{"formula": "tetragonal ordered Hf2.5Ti0.5In2", "sg": "P4/mmm, tetragonal", "xc": "r2SCAN meta-GGA", "electric field gradient (EFG) V_zz at titanium nuclei [×10²¹ V/m²]": -1.75, "asymmetry parameter η of the Ti EFG tensor": 0.00, "Ti quadrupolar coupling constant C_Q (absolute value) [MHz]": 10.4, "highest Ti NQR frequency [MHz]": 2.24}
{"formula": "tetragonal MgLa2Ca", "sg": "P4/mmm, tetragonal", "xc": "r2SCAN meta-GGA", "electric field gradient (EFG) V_zz at calcium nuclei [×10²¹ V/m²]": 0.41, "Ca quadrupolar coupling constant C_Q (absolute value) [MHz]": 0.409, "highest Ca NQR frequency [MHz]": 0.088}